DFT results

Formula  Symmetry  System  Method  Total magnetic moment per atom [Bohr magnetons per atom]
Nb₄AuCd  Cmmm  -  DFT (r2SCAN)  0.00
Ag2CrO4  Fddd  -  r2SCAN+rVV10  0.00
MnCoGe  P63/mmc  (11-20) surface, 6.0 Å film  DFT (PBEsol)  1.20
K₂SnSe₃  P2₁/c  -  r2SCAN+rVV10  0.00